Computed values

Calculations on HfRhP in Pnma, no. 62 (-1.5% biaxial strain in the (001) plane) with SevenNet-0 (machine-learned potential) yield a ΔE vs. the undeformed cell of 2.824 meV atom⁻¹ and a mean biaxial stress (tension positive) of -1.975 GPa.

With r²SCAN, we obtain for TiNiSi-type ScRuSi a (ρλ)_max (worst transport axis) of 23.9 ×10⁻¹⁶ Ω m².

With r²SCAN shifted to the HSE06 gap, we obtain for monoclinic terbium oxide hydroxide a long-wavelength index of refraction of 1.84, an ε∞ of 3.39, a real refractive index (589 nm) of 1.86, a long-wavelength Δn of 0.050, a birefringence at 589 nm of 0.052 and an Abbe number Vd of 51.

Experimentally, GaP0.5As0.5 (alloy, F-43m) has a linear thermal expansion coefficient of 5.91 10⁻⁶/K (lattice constant measurements). With r²SCAN, we obtain for CuAu-ordered Ga2AsP a mean linear CTE at 300 K of 5.9 ppm/°C, a mean CLTE, 300 K to 1000 K of 6.6 ppm/°C, a mean linear CTE at 300 K (full QHA) of 6.0 ppm/°C, a mode-averaged Grüneisen parameter ⟨γ⟩ at T = 300 K of 0.80, a thermal pressure coefficient at 300 K of 1.4 MPa/K and a zero-point volume expansion of 0.42 % of volume.